DFT results

We ran DFT-r2SCAN on orthorhombic Mn-Fe-Co compound Mn₃Fe₂Co₂ (space group No. 69) (uniaxial [001] strain of +1.6%) and found that its length of lattice vector a is 2.952 Å, its unit cell dimension b is 4.191 Å, its lattice parameter c is 29.18 Å, its theoretical density is 7.256 g/cc, its mean distance to the closest neighbouring atom is 2.473 Å and its minimum distance from Co to its nearest neighbors is 2.426 Å.